Simulation summary

At the r²SCAN+rVV10 level, Ag2Cu2O3 [No. 141] shows a unit cell volume (28 atoms) of 364.3 Å³.

According to HSE06, GaAl3As2BiSb [Cm] has a unit cell volume of 423.9 Å³ and a number of atoms in the cell of 16.

According to WC, SnZn [No. 12] has a unit cell volume (Z = 2) of 85.01 Å³.

According to MS0, RhW4 [No. 87] has a unit cell volume of 153.8 Å³ and a number of formula units Z of 2.

At the MACE-MPA-0 (machine-learned potential) level, In2CO [Imma] shows a unit cell volume of 444.4 Å³, a number of formula units Z of 8 and a volume per atom of 13.89 Å³.

According to r2SCAN, Ba3Se7Th [No. 44] has a unit cell volume (22 atoms) of 707.5 Å³ and a volume per atom of 32.16 Å³.

According to vdW-DF-cx, Ag2RbS4Sb [No. 154] has a unit cell volume (Z = 3) of 625.4 Å³.

At the r2SCAN level, LiScTi2O6 [Pmc21] shows a unit cell volume (20 atoms) of 203.9 Å³.

According to PET-MAD-S 1.6 (machine-learned potential), ScNbCN [P-6m2] has a unit cell volume (8 atoms) of 90.40 Å³.

According to r²SCAN+rVV10, CaCl6Na2Pb [No. 146] has a unit cell volume (hexagonal axes, 30 atoms) of 803.7 Å³ and a volume per atom of 26.79 Å³.

According to r²SCAN+U+rVV10, Co3(AsO4)2·8H2O [No. 12] has a unit cell volume (74 atoms) of 608.3 Å³ and a volume per atom of 8.220 Å³.

According to PBEsol, Ag2CuIn2 [No. 164] has a unit cell volume (5 atoms) of 95.62 Å³ and a volume per atom of 19.12 Å³.